compound	symmetry	case	method	remark	cleaving energy [J/m²]
Co₂AsTe₂	No. 194	2D form, 4-layer slab	r2SCAN+D3(BJ)	-	0.53
WSnS2Se2	Cm	sheet, 3 layers	rVV10	-	0.44
Pd₂GeO₆	No. 12	2D form, 2-layer slab	r2SCAN+D3(BJ)	-	0.42
tin(IV) sulfide	No. 166	2D form, 2-layer slab	PET-OMAD-S+D3(BJ) (machine-learned potential)	-	0.52
WSnS4	Pmmn	sheet, 2 layers	LDA	-	0.34
tin(II) selenide	No. 11	2D form, 2-layer slab	LDA	doubtful: the cells may differ in a second way, such as a distortion that only some of them made, so their differences needn't come from the stated change	0.38
SnMgO₂	No. 25	2D form, 1 monolayer	r2SCAN+rVV10	-	0.35
AlScCl₆	No. 146	2D form, 2-layer slab	PET-OMat-S+D3(BJ) (machine-learned potential)	-	0.19
uranyl difluoride	No. 166	2D form, 1 monolayer	CHGNet 0.3.0+D3(BJ) (machine-learned potential)	-	0.13
ZnSnTe₂	No. 186	2D form, 1 monolayer	PET-OMAD-S+D3(BJ) (machine-learned potential)	-	0.58
Sn₂Ti₂ZrS₁₀	No. 12	2D form, 2-layer slab	r2SCAN+D3(BJ)	-	0.35
Ta2Se	P4/nmm	sheet, 1 layer	rVV10	-	0.61
indium(II) sulfide	No. 166	2D form, 3-layer slab	r2SCAN+D3(BJ)-ATM+SOC	-	0.23
SbAsTe3	C2/m	sheet, 1 layer	r2SCAN+D3(BJ)	-	0.39
WNb₃Se₈	No. 8	2D form, 1 monolayer	rVV10	-	0.48